First-principles data

| formula | symmetry | theory | result |
|---|---|---|---|
| ZrHfLi2O2N2 | P4/mmm | DFT-r2SCAN | distance between the nearest hafnium and oxygen atoms 2.10 angstrom; distance between the nearest lithium and nitrogen atoms 2.10 angstrom; distance between the nearest zirconium and oxygen atoms 2.10 angstrom |
| IrZr2As | P21/m | DFT-r2SCAN | distance between the nearest iridium and arsenic atoms 2.63 angstrom; distance between the nearest zirconium and iridium atoms 2.70 angstrom; distance between the nearest zirconium and arsenic atoms 2.74 angstrom |
| Mn2CuRbCl8 | P-3 | r2SCAN+U+rVV10 | distance between the nearest manganese and chlorine atoms 2.28 angstrom; distance between the nearest copper and chlorine atoms 2.36 angstrom; distance between the nearest rubidium and chlorine atoms 3.51 angstrom |
| SrBiS2F | P4/nmm | r2SCAN+rVV10 | distance between the nearest strontium and fluorine atoms 2.47 angstrom; distance between the nearest bismuth and sulfur atoms 2.48 angstrom |